dielectric-dependent PBE0 gives a-Hf0.6Ti0.4O1.45N0.36 on a GaN substrate (remark: a learned potential made the glass) a calculated insulator gap of 4.028 eV.